Computed values

triclinic CuAl3Se5 [P1, triclinic] / r²SCAN (remark: signs depend on the cell's orientation) / r31^el: -0.74 pm/V / r21^el: 0.67 pm/V / r53^el: -0.73 pm/V / r41^el: 0.77 pm/V / r62^el: 0.68 pm/V / r63^el: 0.78 pm/V
tetragonal MgZrWO6 [P4_2nm, tetragonal] / r²SCAN (remark: signs depend on the cell's orientation) / r33^el: -1.02 pm/V / r51^el: 0.15 pm/V / r13^el: 0.16 pm/V
tetragonal Ag2GaBO4 [I-4, tetragonal] / r²SCAN (remark: signs depend on the cell's orientation) / r63^el: 2.43 pm/V / r41^el: 2.51 pm/V / r13^el: 0.59 pm/V / r51^el: 0.61 pm/V
trigonal RbLiCrO4 [P31c, trigonal] / r²SCAN (remark: signs depend on the cell's orientation) / r33^el: -1.48 pm/V / r51^el: 0.52 pm/V / r11^el: -0.61 pm/V / r13^el: 0.53 pm/V
orthorhombic ZnGaON [Pca2_1, orthorhombic] / r²SCAN (remark: signs depend on the cell's orientation) / r33^el: 0.61 pm/V / r13^el: -0.18 pm/V / r23^el: -0.13 pm/V / r51^el: -0.17 pm/V / r42^el: -0.12 pm/V
orthorhombic Sr2MgBiP [Cmc2_1, orthorhombic] / r2SCAN and r2SCAN+rVV10 (remark: signs depend on the cell's orientation) / r23^el: 0.92 pm/V / r42^el: 0.97 pm/V / r51^el: -0.75 pm/V / r33^el: -0.01 pm/V / r13^el: -0.69 pm/V
rhombohedral Ba3SrMg2Te2O12 [R3m, rhombohedral] / r²SCAN (remark: signs depend on the cell's orientation) / r22^el: -0.05 pm/V / r33^el: 0.08 pm/V / r51^el: -0.03 pm/V / r13^el: -0.03 pm/V
monoclinic Al4(P2S6)3 [C2, monoclinic] / r2SCAN and r2SCAN+rVV10 (remark: signs depend on the cell's orientation) / r61^el: 0.48 pm/V / r12^el: 0.48 pm/V / r22^el: -0.46 pm/V / r32^el: 0.15 pm/V / r43^el: 0.09 pm/V / r41^el: 0.03 pm/V
Mg2ScSbO6 [R3] / r²SCAN (remark: signs depend on the cell's orientation) / r33^el: 1.27 pm/V / r13^el: -0.29 pm/V / r22^el: -0.59 pm/V / r11^el: 0.18 pm/V / r51^el: -0.29 pm/V / r41^el: 0.00 pm/V
rhombohedral HgAsP [R3m, rhombohedral] / r2SCAN and r2SCAN+rVV10 (remark: signs depend on the cell's orientation) / r33^el: -1.40 pm/V / r51^el: -1.03 pm/V / r22^el: 1.23 pm/V / r13^el: -0.74 pm/V